First-principles data

## TlCrGe$_2$Br$_8$ (P$\bar{3}$)
r²SCAN+U+rVV10 shifted to the HSE06 gap results
refractive index in the long-wavelength limit: 2.24
optical permittivity ε$_{opt}$: 5.03
refractive index n (λ = 589 nm): 2.39
long-wavelength birefringence: 0.003
optical birefringence at 589 nm: 0.018
photon energy hν at the 1 per micron onset of direct absorption: 2.59 eV